DFT results

tellurium tetrafluoride (TeF4) [P2_12_12_1, orthorhombic]; r2SCAN+rVV10; hydrostatic pressure coefficient of the energy gap: -23.6 meV/GPa; theoretical derivative of the band gap with respect to ln V: 0.45 eV; theoretical hydrostatic deformation potential of the lowest direct gap (dE/d ln V): 0.65 eV; bulk modulus B: 19.2 GPa